Simulation summary

Ag2SnTeSe2 (Cmc21, orthorhombic), Te vacancy defect
functional: r2SCAN+rVV10 with HSE06 band edges
remark: further charges may be stable
unpaired electron number in the q = 0 state: 0.00
unpaired electron number in the q = -1 state: 1
unpaired electron number in the q = -2 state: 0.00